DFT results

* Ni7Ge (#187), (0001) biaxial strain, ε = +1.2%: HSE06 hybrid DFT V/N 11.8 Å3/atom